GaInN2 in I-42d | PBEsol | cell volume: 212.4 Å³ | number of atoms in the cell: 16 | volume per atom: 13.27 Å³